Calculated properties

ordered PbSnSeS0.5Te0.5 (Cm) was studied in r²SCAN+rVV10 (remark: doubtful: the gap is so narrow that the bands may be inverted), where its average electron effective mass equals 0.11 m0.
The 193Ir Mössbauer spectrum of NaRaIrH6 (F-43m) was studied in r2SCAN, where its Ir isomer shift relative to Ir metal equals 0.36 mm/s and its QS(Ir) equals 0.00 mm/s.
Within r2SCAN, BaFe2Ga9 (P6/mmm) (remark: With all its spins parallel, the crystal lies 96 meV per spin above this order in r2SCAN, which is far more than in the model. So its spins don't follow the model, and none of these values can be relied on) is found to have a mean-field critical temperature of 330 K.
Within an index that was given by hand, Ba5Bi2O2 (P4/mmm) (gap: HSE06, wavelength: 633, pitch: 285, height: 316) (remark: with an index that was given by hand) is found to have a metalens zone efficiency at 633 nm of 15.9 %, a thin-film refractive index (n) at λ = 633 nm of 3.00 and an imaginary part of the film's refractive index at 633 nm of 0.50.
aluminium orthovanadate (C222_1) was studied in r²SCAN+U, where its V/N equals 20 Å3/atom.
Interstitial H in Sr2Bi2O2Se3 (C2/m) (in the growth that favours it most) was studied in r²SCAN with HSE06 band edges, where its energy of formation for net charge +1 with the electron chemical potential at the VBM equals -0.02 eV and its energy of formation for net charge -1 with the electron chemical potential at the VBM equals 2.53 eV.
Within LDA, a (1 0 0)-oriented surface of ordered ZnS0.6Se0.4 (Imm2) (7.7 Å film) is found to have a surface electron affinity χ of 4.0 eV.
Within HSE06 with spin–orbit coupling, mobile electrons in KAlAs2O7 (P-1) is found to have a Seebeck coefficient α for a doping density of 1e+18/cm³ at 600 K of -492 μV/K, a Seebeck coefficient α for a doping density of 1e+19/cm³ at 600 K of -296 μV/K and a Seebeck coefficient α for a doping density of 1e+20/cm³ at 600 K of -123 μV/K.